[DFT-r2SCAN] Ni5Al (P-62m): energy above the ground-state hull = 57 meV atom⁻¹, cohesive energy = 4.70 eV per atom, density of states at the Fermi level = 1.02 per eV per atom, Sommerfeld constant without mass enhancement = 14.40 mJ/(mol K²), mass per unit volume = 8.19 g/cm³